Computed values

Within PBEsol, Ga5PAs3Sb [Imm2] is found to have a volume of the unit cell (20 atoms) of 464.3 Å³.
BaFeO3 [Pm-3m] was studied in MACE-MPA-0 (machine-learned potential), where its volume of the unit cell equals 65.38 Å³ and its number of formula units Z equals 1.